Calculated properties

Within r2SCAN+rVV10, C4H3N3 in Pc is found to have a nearest-neighbour bond length d(H–N) of 1.03 angstrom, a nearest-neighbour bond length d(C–H) of 1.08 angstrom, a nearest-neighbour bond length d(C–N) of 1.16 angstrom and a closest C–C contact distance of 1.38 angstrom. YTaB4 in Pbam was studied in DFT-r2SCAN, where its formation energy equals -0.69 eV atom⁻¹. Ag2Au5Sb in Cmmm was studied in DFT-r2SCAN, where its partial DOS of Ag 4d states at EF per eV and Ag atom equals 0.047, its partial DOS of Au 5d states at EF per eV and Au atom equals 0.087, its partial DOS of Sb 5s states at EF per eV and Sb atom equals 0.041 and its partial DOS of Sb 5p states at EF per eV and Sb atom equals 0.56. MgZnGe in Pnma was studied in DFT-r2SCAN, where its incompressibility equals 72 GPa. Within HISS, SbRh3 in Pm-3m (under biaxial strain of +1.2% in the (001) plane) is found to have a volume of 14.9 A^3/atom. Within DFT-r2SCAN, FeCoNiIr in Pmmm is found to have a Ni-site Vzz of -1.34 ×10²¹ V/m², a magnitude of the Ni quadrupole coupling constant of 5.23 MHz and a highest Ni NQR frequency of 2.62 MHz. Fd-3m YIr2(110) on P21/c Ba2TiO4(10-1) was studied in r2SCAN+rVV10 with HSE06 band edges (remark: this method failed a lab check: a barrier's change between two metals on one substrate), where its electron Schottky barrier equals 1.86 eV and its hole Schottky barrier equals 3.90 eV. Ce5B2N6 in C2/m was studied in DFT-r2SCAN, where its total magnetic moment per atom equals 0.31 μB per atom. NaZn(CO3)(OH) in Pc was studied in DFT-r2SCAN, where its αe equals 3.36, its electron polaron binding energy equals 168 meV, its polaron mass for electrons equals 1.1 m₀, its αh equals 8.27 and its mean longitudinal optical phonon energy equals 48 meV. Within DFT-r2SCAN, Y2GeSi in P21/m (remark: metallic, and in good metals electrons carry most of the heat) is found to have a Pugh ratio (K/G) of 1.36, a speed of longitudinal sound waves of 5.83 km/s, a transverse elastic wave velocity vt of 3.55 km/s, a Debye sound velocity vD of 3.92 km/s, a Debye characteristic temperature of 416 K and a minimum lattice contribution to the thermal conductivity of 0.91 W m⁻¹ K⁻¹. Within DFT-r2SCAN, BaAu in Pnma is found to have a reflectance at 450 nm of 25 %, a reflectance at 550 nm of 47 %, a reflectance at 633 nm of 52 % and a reflectance at 650 nm of 54 %. MgScIn6 in P4/mmm was studied in DFT-r2SCAN, where its formation energy equals -0.21 eV atom⁻¹. RuRh2 in I4/mmm was studied in DFT-r2SCAN, where its absorption cross section per unit volume of a small sphere in water from 400 to 700 nm equals 5.8 μm²/μm³ and its absorption cross section per unit volume of a small sphere in water from 700 to 1350 nm equals 1.4 μm²/μm³. BiHg2I2 in P-1 was studied in r2SCAN+rVV10, where its nearest-neighbour bond length d(Bi–Hg) equals 2.78 angstrom and its nearest-neighbour bond length d(Hg–I) equals 2.79 angstrom. Rb2PtO2 in I4/mmm was studied in r2SCAN+SOC, where its Pt orbital moment for magnetization along the c axis equals 0.078 Bohr magnetons and its O orbital magnetic moment (spin quantization axis along [1 −1 0]) equals 0.017 Bohr magnetons. NiP2O6 (nickel metaphosphate) in C2/m was studied in PET-OMat-S (machine-learned potential), where its frequency of the lowest Γ-point optical mode (negative values denote imaginary frequencies) equals 112.1 cm⁻¹. Within DFT-HSE06, Bi2SeS2(010) in Immm (Bi2SeS2-terminated, with Bi2SeS2 beneath, from the bulk band edges) is found to have a valence band maximum below the vacuum level of 5.39 eV. Within vdW-DF-cx, the (110) surface of MoRh2Al in P4/mmm (7.9 Å film) is found to have an electronic density of states near the Fermi level (within about 0.2 eV) of 0.853 states/eV per atom. La6Ti3O2 in I4/mmm was studied in DFT-PBEsol, where its frequency of the lowest Γ-point optical mode (negative values denote imaginary frequencies) equals 45.13 cm⁻¹. corundum-type indium(III) oxide was studied in DFT-HSE06, where its theoretical Eg equals 2.74 eV. Experimentally, it has a band gap of 3.0 eV (corundum type, approximate). Within DFT-r2SCAN, CaZrSb in P4/nmm is found to have a volume of 26.8 A^3/atom. Within DFT-r2SCAN, Li6Zn3(BO3)4 in P-1 is found to have a decrease in cell volume on removing the least strongly bound Li atom of -0.1 Å3 and a change in net cell magnetisation due to a single neutral Li vacancy of 0.90 Bohr magnetons. Within DFT-r2SCAN, SrV2O6 in Pnma is found to have an incompressibility of 84 GPa. the rhombohedral CaCO3(10-14)/rhombohedral CaMgC2O6(10-14) heterojunction was studied in r2SCAN+rVV10 with HSE06 band edges, where its VBO (CaCO3 − CaMgC2O6) equals 0.203 eV and its CBO (CaCO3 − CaMgC2O6) equals 0.138 eV. Within DFT-r2SCAN, ordered Hf0.75Ti0.25N in R-3m is found to have an ε2 at 0.5 eV excluding the intraband (Drude) term of 100, an ε2 at 0.75 eV excluding the intraband (Drude) term of 26, an ε2 at 1 eV excluding the intraband (Drude) term of 10, an ε2 at 1.25 eV excluding the intraband (Drude) term of 5.5, an ε2 at 1.5 eV excluding the intraband (Drude) term of 3.6 and an ε2 at 2 eV excluding the intraband (Drude) term of 1.9. Within DFT-r2SCAN, Ba4PtAg3 in Pmm2 is found to have a spectral extent of optical hyperbolicity of 0.00 eV and an average interband ε₂ between 800 and 2500 nm of 16. Within MS1, Ba2InO3Br in P4/nmm is found to have a theoretical minimum direct band gap of 2.720 eV. Within PET-OMat-S (machine-learned potential), Zn5S2SeTe2 in R3m is found to have a frequency of the lowest Γ-point optical mode (negative values denote imaginary frequencies) of 32.68 cm⁻¹, a mean phonon thermal conductivity κph at a temperature of 300 K of 5.541 W m⁻¹ K⁻¹, a lattice thermal conductivity perpendicular to the c axis at 300 K of 6.303 W m⁻¹ K⁻¹, a c-axis κ_lat at 300 K of 4.016 W m⁻¹ K⁻¹ and a mean κ_lat of the monoisotopic crystal at T = 300 K of 5.695 W m⁻¹ K⁻¹. Within r2SCAN with HSE06 band edges, Ti2Ga on AlGaAs2(110) (remark: this method failed its lab check) is found to have an electron Schottky barrier of 0.76 eV and a hole Schottky barrier of 0.98 eV. Within PET-MAD-S 1.6 (machine-learned potential), ZnHg4STe4 in Imm2 (remark: without LO-TO splitting) is found to have an ω_max(Γ) of 228 cm⁻¹. Sr2Pt3AgBi4 in P-4m2 was studied in r2SCAN+rVV10, where its spectral extent of optical hyperbolicity equals 0.00 eV and its average interband ε₂ between 800 and 2500 nm equals 33. Within r2SCAN+rVV10, AlHf3S6 in C2/m is found to have a theoretical Eg of 0.00 eV.